Formula & Symmetry & Case & Method & Remark & Result \\
\hline
cubic NbMo & Fd-3m & (111) face, 11.1 Å film & PBEsol+DMFT & - & Sommerfeld coefficient γ 3.580 mJ/(mol K²) \\
NiAuAgIn2 & P3m1 & - & PBEsol+DMFT & - & Sommerfeld coefficient γ 6.970 mJ/(mol K²) \\
cubic Mg3VNiCu & F-43m & double counting: fixed, bands: r2scan, kelvin: 600 & r2SCAN+DMFT at 600 K with a fixed double counting & - & spectral weight on magnetic ions normalised to the total at the poorer edge of the DMFT energy gap, assigned 0 if there is no gap or a broad band sets it 0.00 %; electronic heat capacity coefficient by DMFT 19.8 mJ/(mol K²) \\
monoclinic YMg3Ru & P21/m & - & r2SCAN & - & energy above the ground-state hull 39 meV per atom; E_coh 3.24 eV per atom; DOS at EF 0.59 per eV per atom; band-structure Sommerfeld coefficient γ_band 6.90 mJ/(mol K²); crystal density 3.98 g cm⁻³ \\
Ti6In2N & Fm-3m & - & PBEsol+DMFT & - & Sommerfeld coefficient γ 51.327 mJ/(mol K²) \\
rhombohedral ScNiO3 & R-3c & - & PBEsol+DMFT & - & Sommerfeld coefficient γ 14.145 mJ/(mol K²) \\
orthorhombic Ag2CuO2 & Immm & - & r2SCAN+U & - & energy above the ground-state hull 49 meV per atom; DOS at EF 0.13 per eV per atom; band-structure Sommerfeld coefficient γ_band 1.50 mJ/(mol K²); crystal density 8.00 g cm⁻³ \\
monoclinic C4H6NiO6 & P21/c & - & r2SCAN+U+rVV10 & - & isochoric molar heat capacity at 50 K 29 J/(mol K); isochoric molar heat capacity at 100 K 78 J/(mol K); isochoric molar heat capacity at 200 K 139 J/(mol K); isochoric molar heat capacity at 298 K 185 J/(mol K); isochoric molar heat capacity at 600 K 280 J/(mol K); isochoric molar heat capacity at 1000 K 342 J/(mol K) \\
monoclinic HfTiSSe2Te & Pm & +4.5% shear strain between [001] and [010] & PBEsol+DMFT & doubtful: the cells may differ in a second way, such as a distortion that only some of them made, so their differences needn't come from the stated change & Sommerfeld coefficient γ 1.260 mJ/(mol K²) \\
Ca2PdScO6 & P21/c & - & r2SCAN & - & energy above the ground-state hull 58 meV per atom; E_coh 5.34 eV per atom; DOS at EF 0.47 per eV per atom; band-structure Sommerfeld coefficient γ_band 11.0 mJ/(mol K²); crystal density 4.59 g cm⁻³ \\
hexagonal V4C2AsSe & P-6m2 & - & PBEsol+DMFT & - & Sommerfeld coefficient γ 17.688 mJ/(mol K²) \\
hexagonal NdAgPb & P63mc & - & r2SCAN & 4f levels left out & energy above the ground-state hull 0.0 meV per atom; DOS at EF 0.13 per eV per atom; band-structure Sommerfeld coefficient γ_band 0.93 mJ/(mol K²); crystal density 9.67 g cm⁻³; spin-orbit-corrected formation energy per atom -0.579 eV per atom \\
orthorhombic CaZn2O3 & Cmc21 & - & PET-MAD, harmonic, at constant volume, on a structure that the potential relaxed and DFT didn't & - & harmonic phonon heat capacity at 298 K calculated with a machine-learned potential 121.2 J/(mol K) \\
A15 Mo3Pt & Pm-3n & at 20 GPa & PBEsol+DMFT & - & Sommerfeld coefficient γ 10.176 mJ/(mol K²) \\
rhombohedral SrMg4AgIn2 & R-3m & - & r2SCAN & - & energy above the ground-state hull 106 meV per atom; E_coh 2.24 eV per atom; DOS at EF 0.27 per eV per atom; band-structure Sommerfeld coefficient γ_band 5.04 mJ/(mol K²); crystal density 4.39 g cm⁻³ \\
tetragonal LaAgSb2 & P4/nmm & - & r2SCAN+rVV10 & - & phonon entropy Sph(50 K) 28.8 J/(mol K); phonon entropy Sph(100 K) 76.8 J/(mol K); phonon entropy Sph(200 K) 139.2 J/(mol K); phonon entropy Sph(298 K) 177.6 J/(mol K); phonon entropy Sph(600 K) 246.8 J/(mol K); phonon entropy Sph(1000 K) 297.2 J/(mol K) \\